Formula & Symmetry & System & Theory & Remark & Result \\
\hline
V2Ag3 & I4/mmm, No. 139 & - & PBEsol & - & lowest optical phonon at the zone centre (negative if imaginary) 74.13 cm⁻¹ \\
Na3NpO4(OH)2 & Fdd2, No. 43 & - & r²SCAN + SOC & The undoped crystal's own electrons and holes change the coefficient by 10 μV/K or more up to 10¹⁸ per cm³ at 900 K, and the second set's often at heavier doping and lower temperature too. Those values hang on the gap, and on giving electrons and holes the same relaxation time. r2SCAN usually makes a gap too narrow. HSE06 gives these bands a gap of 3.14 eV; The holes are so heavy that they may hop rather than move in bands, which the calculation assumes & undoped Seebeck coefficient (900 K) 784 μV/K \\
Tl2AgSnTe4 & C2, No. 5 & - & r²SCAN+rVV10 & - & states at Fermi level with spin-orbit coupling 0.34 per eV per atom \\
Ca2MgMoN4 & Pmn2_1, No. 31 & holes & r²SCAN + SOC & - & Seebeck coefficient at 900 K (doping 1e+18 per cm³) 778 μV/K; Seebeck coefficient at 900 K (doping 1e+19 per cm³) 580 μV/K; Seebeck coefficient at 900 K (doping 1e+20 per cm³) 382 μV/K; Seebeck coefficient at 900 K (doping 1e+21 per cm³) 192 μV/K \\